First-principles data

| Compound | Space group | System | Functional | Remark | Result |
|---|---|---|---|---|---|
| Zn2GeSiAs4 | I-4 | - | DFT-r2SCAN | - | single-axis rms displacement u_rms (Zn, 298 K) 0.103 Å; single-axis rms displacement u_rms (Ge, 298 K) 0.085 Å; single-axis rms displacement u_rms (Si, 298 K) 0.084 Å; single-axis rms displacement u_rms (As, 298 K) 0.086 Å |
| Ca2Cu3AgSn4 | P-4m2 | - | DFT-r2SCAN | - | ratio of absorption cross-section to particle volume for a small sphere suspended in water at wavelengths of 400 to 700 nm 22 μm²/μm³; ratio of absorption cross-section to particle volume for a small sphere suspended in water at wavelengths of 700 to 1350 nm 5.1 μm²/μm³ |
| GdNbS4 | C2/c | - | DFT-PBEsol | - | ΔEf -1.4 eV atom⁻¹ |
| ordered Mg0.5Cd0.5S0.25Te0.75 | Pmm2 | - | DFT-PBEsol | - | reciprocal of the direction-averaged inverse hole effective mass 0.537 m_e; arithmetic mean of the Voigt and Reuss shear moduli 13.71 GPa; Hill-averaged Young's modulus 37.12 GPa; Poisson's ratio (Voigt–Reuss–Hill average) 0.354; vL (polycrystal) 3.621 km s⁻¹ |
| Fm-3m SrTe(100) on I4/mmm Ba2HfS4(001) | - | - | r2SCAN+rVV10 with HSE06 band edges | - | valence-band offset (film minus the substrate) 1.03 eV; conduction-band offset (film minus the substrate) 1.61 eV |
| BaAl2GeO6 | C2/c | - | r2SCAN shifted to the HSE06 gap | - | direct-transition absorption onset at α = 1 × 10⁴ cm⁻¹ 6.29 eV; theoretical offset of the absorption onset above the band gap 0.44 eV; direct-transition absorption onset at α = 10 × 10⁴ cm⁻¹ 7.05 eV; α_dir(589 nm) 0.00 per μm; η_max of an ideal 0.5 μm thick solar cell (direct transitions only) 0.0 % |
| NbCrNi | Amm2 | - | DFT-r2SCAN | - | atomic volume 14 Å³ per atom |
| HgO | P3221 | uniaxial strain ε = +0.8% along [0001] | B3PW91 | - | theoretical lowest direct bandgap 3.133 eV |
| CeNiSi | P63/mmc | - | SevenNet-0 (machine-learned potential) | - | bulk modulus K 104 GPa |
| a-Si0.7Mg0.3O1.7/GaN gate stack | - | - | r2SCAN with hybrid band edges | a learned potential made the glass; this method failed a lab check: barrier for electrons | ΔEc (insulator minus the semiconductor) 3.73 eV |
| YHOSe | P21/m | - | DFT-r2SCAN | - | min. optical phonon freq. at Γ (imag. as negative) 96.14 1/cm; average high-frequency dielectric constant 4.994; polarization-averaged long-wavelength refractive index 2.235 |
| Ac2ZnIn | Fm-3m | - | DFT-r2SCAN | the magnetic order is undecided | net magnetic moment μ 0.1 μB per atom |